DFT results

[r2SCAN shifted to the HSE06 gap] BaBe₂(BO₃)₂ (space group C2/c, no. 15): absorption threshold for vertical transitions at α = 1 μm⁻¹ = 7.76 eV, calculated E_onset − Eg = 0.32 eV, absorption threshold for vertical transitions at α = 10 μm⁻¹ = 8.48 eV, direct absorption coefficient at 589 nm = 0.00 per μm, limiting efficiency of a 0.5-micrometre-thick solar cell based on the direct absorption spectrum = 0.0 %
[r2SCAN+rVV10] AcIClF (space group R3m, no. 160): density-of-states mass of conduction electrons = 0.75 mₑ, effective conduction band density of states (300 K) = 1.6e+19 per cm³, E_CB2 − E_CB1 = 1.34 eV, effective mass of holes = 1.8 mₑ, hole density-of-states effective mass = 4.5 mₑ, hole effective density of states (Nv) at 300 K = 2.4e+20 per cm³
[HSE06+SOC] In0.0625Al0.125Ga0.8125As/In0.75Ga0.25As0.3125P0.6875 on GaAs(001): conduction band step from In₀.₀₆₂₅Al₀.₁₂₅Ga₀.₈₁₂₅As to In₀.₇₅Ga₀.₂₅As₀.₃₁₂₅P₀.₆₈₇₅ = -0.235 eV, valence band step from In₀.₇₅Ga₀.₂₅As₀.₃₁₂₅P₀.₆₈₇₅ to In₀.₀₆₂₅Al₀.₁₂₅Ga₀.₈₁₂₅As = 0.0928 eV, calculated band gap of In₀.₀₆₂₅Al₀.₁₂₅Ga₀.₈₁₂₅As = 1.36 eV, calculated band gap of In₀.₇₅Ga₀.₂₅As₀.₃₁₂₅P₀.₆₈₇₅ = 1.22 eV
[r2SCAN] Y₃Os₈B₆ (space group Fmmm, no. 69): Y 4d contribution to N(EF) in states per eV per Y atom = 0.29, Os 5d contribution to N(EF) in states per eV per Os atom = 1.05, B 2p contribution to N(EF) in states per eV per B atom = 0.15
[r2SCAN] Sc₂SiSe (space group P4/mmm, no. 123): formation energy per atom = -1.3 eV atom⁻¹
[r2SCAN] FeVO₄ (space group Pnc2, no. 30): site-averaged Fe spin moment (incl. induced contributions) = 4.87 μ_B
[r2SCAN] Fe₆RhIr (space group P4/mmm, no. 123): shear modulus G = 91.3 GPa, Young's modulus of elasticity = 240 GPa, negative ratio of transverse to axial strain = 0.31, mass per unit volume = 10.3 g/cc, inverse volume compressibility = 212 GPa, A^U = 0.28
[HSE06+SOC] BaCa₂Te₃ (space group P3̄m1, no. 164): S (undoped, 900 K) = -266 μV K⁻¹
[r2SCAN+SOC] Ca3GeO (space group Pnma) (remark: The undoped crystal's own electrons and holes change the coefficient by 10 μV/K or more up to 10¹⁸ per cm³ at 600 K and up to 10¹⁹ at 900 K, and the second set's often at heavier doping and lower temperature too. Those values hang on the gap, and on giving electrons and holes the same relaxation time. r2SCAN usually makes a gap too narrow. HSE06 gives these bands a gap of 0.65 eV): intrinsic c-axis conductivity per unit relaxation time (σc/τ) at T = 300 K = 0.00073 ×10¹⁸ per Ω m s, intrinsic c-axis conductivity per unit relaxation time (σc/τ) at T = 600 K = 0.093 ×10¹⁸ per Ω m s, intrinsic c-axis conductivity per unit relaxation time (σc/τ) at T = 900 K = 0.62 ×10¹⁸ per Ω m s
[r2SCAN+SOC] SmCuPb (space group P6₃mc, no. 186), holes (remark: The undoped crystal's own electrons and holes change the coefficient by 10 μV/K or more up to 10²⁰ per cm³ at 300 K, up to 10²⁰ at 600 K and up to 10²¹ at 900 K, and the second set's often at heavier doping and lower temperature too. Those values, of which some even have their sign reversed, hang on the overlap, and on giving electrons and holes the same relaxation time. r2SCAN can close a real gap. In the DFT code and without spin-orbit coupling, HSE06 gives these bands no gap): S (300 K, doping 1e+18 cm⁻³) = -20 μV K⁻¹, S (300 K, doping 1e+19 cm⁻³) = -20 μV K⁻¹, S (300 K, doping 1e+20 cm⁻³) = -19 μV K⁻¹, S (300 K, doping 1e+21 cm⁻³) = 5 μV K⁻¹
[r2SCAN+U] Ba₂FeSnO₆ (space group P4/mmm, no. 123): shortest Fe–O bond length = 1.92 Å, shortest Sn–O bond length = 2.03 Å, shortest Ba–O bond length = 2.79 Å
[r2SCAN] Y₅HfP₆ (space group C2/m, no. 12): L* = 68, a* value = -1, colour coordinate b* = 1, C* = 1
[HSE06] PtS (space group P42/mmc), (001) surface, ending in half a plane of Pt over S, from the bulk band edges: surface electron affinity (EA) = 4.8 eV
[r2SCAN+rVV10] YAuTe2 (space group Cm): dE_g/dP = -120 meV/GPa, calculated dE_g/d ln V = 3.85 eV, calculated dE_g^dir/d ln V = 3.86 eV, inverse volume compressibility = 32.1 GPa
[r2SCAN+rVV10] Pnma Pt2Ge3(100) on P42/nmc HfO2(101): shortest distance across the interface = 2.20 Å, interface dipole potential = -0.06 eV
[mTASK] NaTaI₆ (space group C2/m, no. 12), +2% biaxial (010) strain at constant perpendicular cell length: calculated minimum vertical band gap = 1.958 eV
[r2SCAN] TaNbVRu (space group P4mm): elastic stiffness constant C11 = 384 GPa, elastic stiffness constant C12 = 164 GPa, elastic stiffness constant C13 = 151 GPa, elastic stiffness constant C33 = 380 GPa, elastic stiffness constant C44 = 86.6 GPa, elastic stiffness constant C66 = 90.6 GPa
[r2SCAN] Co₃GaAl₂ (space group I4/mmm, no. 139), I4/mmm ordered phase, 67% dissimilar pairs: optical reflectance for 589 nm light = 49.03 %, refractive index at a wavelength of 589 nm = 2.654, k at 589 nm = 2.735, refractive index at a wavelength of 193 nm = 2.869, k at 193 nm = 2.094
[HSE06] Ba₄RhAsBr₂ (space group P2/m, no. 10): calculated minimum vertical gap between the valence and conduction bands = 1.52 eV, calculated band gap with SOC = 1.20 eV
[r2SCAN] K₂Na₂Eu₄Nb₂O₁₃ (space group C2/c, no. 15): average Bader charge of K = 0.85 e, average Bader charge of Na = 0.87 e, average Bader charge of Eu = 2.07 e, average Bader charge of Nb = 2.70 e, average Bader charge of O = -1.32 e
[r2SCAN+SOC] zircon-type YAsO4 (space group I41/amd), electrons: S (300 K, doping 1e+18 cm⁻³) = -400 μV K⁻¹, S (300 K, doping 1e+19 cm⁻³) = -210 μV K⁻¹, S (300 K, doping 1e+20 cm⁻³) = -68 μV K⁻¹
[r2SCAN, without spin-orbit coupling, over all directions] ZrTe2O8 (space group C2/c): effective mass of electrons = 0.48 mₑ
[r2SCAN] MnFe (space group Cmmm), -1.2% biaxial strain in the (010) plane (remark: doubtful: it relaxed to a cell whose proportions differ from the given one's by over 8%): DOS within ~0.2 eV of EF = 0.806 states/eV per atom, spin polarisation near the Fermi level = -60.30 %, maximum local spin moment = 3.602 μ_B, E_strained − E_unstrained = 29.11 meV per atom, mean in-plane stress (negative in compression) = -6.654 GPa
[r2SCAN] Yb(NH₂)₂ (space group I4₁/amd, no. 141): mean atoms-in-molecules (AIM) basin volume for Yb = 15.4 Å^3, mean atoms-in-molecules (AIM) basin volume for N = 16.9 Å^3, mean atoms-in-molecules (AIM) basin volume for H = 4.8 Å^3
[r2SCAN] Sc(SeO3)(OH) (space group P-1): effective mass of electrons = 3.40 mₑ
[r2SCAN] Sc₂MgPt₄Ga (space group P4/mmm, no. 123): average Bader charge of Sc = 1.67 e, average Bader charge of Mg = 1.61 e, average Bader charge of Pt = -1.38 e, average Bader charge of Ga = 0.57 e
[r2SCAN] RuRh₆Zn (space group P4/mmm, no. 123): density of states at the Fermi energy = 0.91 per eV per atom
[optB86b-vdW] beta-Ga₂Se₃: formation energy per atom = -0.6 eV atom⁻¹; vs experimental value: Ga2Se3 (phase not stated): formation enthalpy = -406 kJ/mol (298 K, emf cell)
[r2SCAN] PdCuGa₂ (space group P4/mmm, no. 123): plasma energy = 7.21 eV, rms band velocity at the Fermi level = 10.3 ×10⁵ m/s, figure of merit ρ0λ = 10.0 ×10⁻¹⁶ Ω m², ħω_p,min = 7.17 eV, max. plasma freq. = 7.30 eV, resistivity–mean free path product along the best axis = 9.26 ×10⁻¹⁶ Ω m²
[r2SCAN+rVV10 with HSE06 band edges] C₂₀H₁₄N₂O₈ (space group P1̄, no. 2), nitrogen vacancy, in equilibrium with the host's decomposition products (remark: further charges may be stable): defect formation energy at the valence band maximum (q = 0) = 1.92 eV, defect formation energy at the valence band maximum (q = -1) = 4.40 eV
[r2SCAN+U] Sr₃Ta₂MoO₉ (space group P3̄m1, no. 164): EFG Vzz (Ta) = 1.16 ×10²¹ V/m², electric field gradient asymmetry η at the tantalum nucleus = 0.00, magnitude of the Ta quadrupole coupling constant = 88.8 MHz, Ta NQR frequency ν_NQR (highest line) = 19.0 MHz, EFG Vzz (Mo) = -0.48 ×10²¹ V/m², electric field gradient asymmetry η at the molybdenum nucleus = 0.00
[r2SCAN] Y₂IrSi₃ (space group P6₃/mmc, no. 194): calculated VBM–CBM gap = 0.0 eV